With DFT (r2SCAN), we obtain for HfTaN3 (space group Pnma) an energy above hull of 68 meV/atom, a cohesive energy of 7.22 eV/atom, a density of 12.62 g/cm³ and a formation energy with spin-orbit coupling of -1.480 eV/atom.

With DFT (r2SCAN), we obtain for Na₂Pd(SO₄)₂ (space group P-1) an energy above hull of 0.0 meV/atom, a cohesive energy of 4.27 eV/atom and a density of 3.23 g/cm³.

Calculations on Ba₂Ru₃O₈ (space group C2/m) with DFT (r2SCAN) yield an energy above hull of 67 meV/atom, a cohesive energy of 5.30 eV/atom and a density of 6.03 g/cm³.

With r2SCAN+rVV10, we obtain for LiAg₂UCl₈ (space group P2/m) an energy above hull of 57 meV/atom, a cohesive energy of 3.57 eV/atom, a density of 4.17 g/cm³ and a formation energy with spin-orbit coupling of -1.544 eV/atom.

Calculations on CsTl2In3Br6 (space group C2/m) with r2SCAN+rVV10 yield an energy above hull of 38 meV/atom, a cohesive energy of 2.86 eV/atom, a density of 5.79 g/cm³ and a formation energy with spin-orbit coupling of -0.968 eV/atom.

With DFT (r2SCAN), we obtain for ordered Mg₀.₇₅Hg₀.₂₅S (space group Pmn2₁) an energy above hull of 29 meV/atom, a cohesive energy of 3.47 eV/atom, a density of 3.55 g/cm³ and a formation energy with spin-orbit coupling of -1.292 eV/atom.

Calculations on K₂CeSi₆O₁₅ (space group C2/c) with DFT (r2SCAN) yield an energy above hull of 0.0 meV/atom, a cohesive energy of 6.20 eV/atom and a density of 3.08 g/cm³.

With r2SCAN+rVV10, we obtain for Ag₂CuCdBr₆ (space group P1) an energy above hull of 59 meV/atom, a cohesive energy of 2.62 eV/atom and a density of 5.61 g/cm³.